DFT results

rubidium iridium oxide Rb3IrO4 in I4/mmm, no. 139 by DFT-r2SCAN → unit cell volume (Z = 2) 317.4 Å³, volume per atom 19.84 Å³